Computed values

r2SCAN+rVV10 run on trigonal bismuth gold selenide (BiAuSe) (space group #156) finished: Fermi-level DOS projected onto Bi 6s orbitals (per eV per Bi atom) = 0.024, Fermi-level DOS projected onto Bi 6p orbitals (per eV per Bi atom) = 0.42, Fermi-level DOS projected onto Au 5d orbitals (per eV per Au atom) = 0.081, Fermi-level DOS projected onto Se 4p orbitals (per eV per Se atom) = 0.21